Calculated properties

At the r²SCAN+rVV10 level, Sn2BaCl6 (space group C2/m) shows a cell volume (Z = 2) of 536.9 Å³.
At the PBEsol level, Na4H4ClF7 (space group Cm) shows a unit cell volume (32 atoms) of 391.9 Å³.
At the r2SCAN level, Sc2TeSe (space group P6_3/mmc) shows a unit-cell volume of 180.6 Å³ and a number of formula units Z of 2.
According to PBEsol, TaBiCa2O6 (space group P4/mmm) has a unit cell volume of 148.2 Å³ and a number of formula units Z of 1.
At the HSE06 level, antiperovskite Sr3GeO (space group Pnma) shows a volume of the conventional unit cell of 516.4 Å³ and a number of atoms in the cell of 20.
At the mBEEF level, Ni4PdCo (space group F-43m) shows a volume of the conventional unit cell of 276.8 Å³ and a number of formula units Z of 4.
At the PET-MAD-S 1.6 (machine-learned potential) level, In4GaTe5 (space group Immm) shows a unit cell volume of 587.1 Å³, a number of formula units Z of 2 and a volume per atom of 29.36 Å³.
According to r²SCAN+D3(BJ), HgTeCl (space group P-1) has a volume of the conventional unit cell of 187.8 Å³ and a number of atoms in the cell of 6.
At the r2SCAN level, Zr3Si (space group Pmmn) shows a unit-cell volume of 160.1 Å³ and a number of formula units Z of 2.
According to r²SCAN+rVV10, Cr2BrCl4F (space group P1) has a unit-cell volume (Z = 1) of 175.9 Å³ and a volume per atom of 21.99 Å³.
According to PBEsol, forsterite (magnesium orthosilicate) (space group Pnma) has a unit cell volume (Z = 4) of 290.3 Å³ and a volume per atom of 10.37 Å³.
According to r2SCAN, TcRe3Th2 (space group P6_3/mmc) has a volume of the unit cell of 235.3 Å³, a number of atoms in the cell of 12 and a volume per atom of 19.61 Å³.
At the HSE06 level, AlB6Sb7 (space group R3) shows a conventional cell volume (hexagonal axes, 42 atoms) of 810.6 Å³ and a volume per atom of 19.30 Å³.
According to HSE06+D3, C10H6S2 (space group P-1) has a unit cell volume of 419.3 Å³ and a number of atoms in the cell of 36.
According to MACE-MPA-0 (machine-learned potential), Te3MoO12 (space group P4/mmm) has a unit cell volume of 223.5 Å³ and a number of atoms in the cell of 16.
At the PBEsol level, CdNb (space group Pmma) shows a cell volume of 73.95 Å³ and a number of formula units Z of 2.